When Cu₃Ni [I4/mmm] is calculated with r²SCAN, the real part of the dielectric constant at a wavelength of 633 nm is -9.7 and the Im(ε) at 633 nm is 20.

We ran r²SCAN on CuGe₂Ti [P4/nmm] and found that its unscreened plasma frequency is 4.23 eV, its root mean square (RMS) electron velocity on the Fermi surface is 4.47 ×10⁵ m/s, its product of resistivity and mean free path is 13.3 ×10⁻¹⁶ Ω m², its minimum unscreened plasma frequency is 3.53 eV, its maximum plasma energy ħω_p is 4.54 eV and its ρ × λ (best axis) is 11.9 ×10⁻¹⁶ Ω m².

When monolayer Bi2Se3 on Sn(101) is calculated with r2SCAN+rVV10, the unrelaxed work of separation W_sep is 0.413 J/m^2, the interface distance d is 2.895 Å, the contact work function is 4.264 eV and the vacuum level change (sheet-covered minus bare surface) is 0.390 eV.

We ran HISS+SOC on Cu3TaS2Te2 [Cmm2] (+3% uniaxial strain along [010]) and found that its calculated minimum direct band gap is 2.743 eV.

When Ga₂LaRu₂ [I4/mmm] is calculated with r²SCAN, the unscreened plasma frequency is 3.64 eV, the root mean square (RMS) electron velocity on the Fermi surface is 3.72 ×10⁵ m/s, the product of resistivity and mean free path is 14.8 ×10⁻¹⁶ Ω m², the minimum unscreened plasma frequency is 3.31 eV, the maximum plasma energy ħω_p is 4.24 eV and the ρ × λ (best axis) is 11.8 ×10⁻¹⁶ Ω m².

We ran r²SCAN on SSeY [Immm] (remark: has imaginary modes; without LO-TO splitting) and found that its ω_max(Γ) is 284 1/cm.

When Rh₆VW [P6̄m2] is calculated with r2SCAN+SOC, the formation energy per atom is -0.35 eV per atom.

When Fm-3m PbTe(100) on Fm-3m PbF2(110) is calculated with r2SCAN+rVV10, the work of separation is 0.321 J/m^2, the shortest interfacial contact distance is 2.52 Å and the interface dipole potential is 0.530 eV.